DFT results

Calculations on CrB2 [R-3m] (keeping the MoB2 lattice) with r2SCAN meta-GGA (remark: without LO-TO splitting) yield an ω_max(Γ) of 878 cm⁻¹.
Calculations on Sn3Si2Ge [Imm2] with DFT-LDA (remark: doubtful: it includes the strain energy of another functional's geometry) yield an enthalpy of formation of 0.1 eV/atom.
Calculations on C7H14O6P2 [C2/c] with r²SCAN+rVV10 yield a me* (14° from c*) of 0.75 m₀, an effective mass of electrons at an angle of 14° to the crystallographic a axis of 1.4 m₀ and an electron mass parallel to the b-axis of 1.7 m₀.
With r²SCAN+rVV10, we obtain for CuC5O2N2H3Br [Pmc21] a net magnetization of 0.070 T and a spin polarisation at the Fermi level of -100 %.
With GFN1-xTB (tight binding), we obtain for AgCu2I4 [P-42m] ((001)-plane biaxial strain: -2.4%) an atomic volume of 33 A^3/atom.
Calculations on NH4Gd(C2O4)2·H2O [P2/c] with r²SCAN+rVV10 yield a square root of the a-axis mean-square displacement of N at 298 K of 0.163 angstrom, an rms vibrational amplitude of N in the b direction at 298 K of 0.136 angstrom, a 298 K rms displacement ⟨u_c²⟩^(1/2) of nitrogen atoms of 0.186 angstrom, a square root of the a-axis mean-square displacement of H at 298 K of 0.221 angstrom, an rms vibrational amplitude of H in the b direction at 298 K of 0.184 angstrom and a 298 K rms displacement ⟨u_c²⟩^(1/2) of hydrogen atoms of 0.236 angstrom.
With r2SCAN meta-GGA, we obtain for Mo2Ni6Rh [C2/m] a real part of the dielectric constant at a wavelength of 633 nm of 0.05 and an imaginary relative permittivity (2nk) at 633 nm of 53.
Calculations on ZnMoO4 [P2/c] (at 300 K) with r2SCAN meta-GGA yield a single-grain lattice thermal conductivity κl (a axis, 100 nm grain) of 3.1 W/mK, a b-axis κph within one 100 nm crystallite of 1.6 W/mK and an intragrain lattice thermal conductivity along c for a grain size of 100 nm of 4.6 W/mK.